Computed values

| Compound | Symmetry | Case | Theory | Highest power factor over relaxation time (with a coefficient of at least 100 microvolt per K, 300 K) [×10¹⁰ W/(m K² s)] |
|---|---|---|---|---|
| TiCu₄Se₄ | I4̄2m | mobile holes (h⁺) | HSE06 with spin–orbit coupling | 16 |